Computed values

Q: What does r2SCAN+rVV10 give for C4H12AlN (P2_1/c)?
A: The splitting of the top two valence bands is 0.00 eV.

Q: What does r2SCAN with HSE06 band edges give for Mn on Al's site in Al5As3S3 (Pmm2) (site 2h at 0.5 0.18 0.5)?
A: The luminescence band width at 300 K for capture of an electron by the defect with charge 0 is 0.27 eV.